DFT results

pyrochlore Gd2Ru2O7 by DFT-r2SCAN → unit cell volume (Z = 8) 1072 Å³
C1 F2 Sc2 [R-3m, no. 166] by r2SCAN+rVV10 → unit cell volume (hexagonal axes, Z = 3) 194.6 Å³
Ag2 Y1 [I4/mmm, no. 139] by optB86b-vdW → unit cell volume (6 atoms) 125.9 Å³, volume per atom 20.98 Å³
Cu1 Mo4 Nb5 [P4/mmm, no. 123] by DFT-r2SCAN → unit cell volume 163.5 Å³, number of formula units Z 1